Computed values

Task: estimate the PBEsol with spin-orbit coupling result for Bi1 La1 Pd1 [F-43m, No. 216].
Answer: signed inversion gap at the PBEsol level (positive if normal, negative if inverted) 0.23 eV